compound & space group & theory & remark & energy of mixing ΔE_mix (reference states: BaZn2Bi2 and BaZn2P2, both in space group I4/mmm) [meV per atom] \\
\hline
Ba2Zn4Bi3P & C222 & r2SCAN+SOC & doubtful: it includes the strain energy of another functional's geometry & 23.55 \\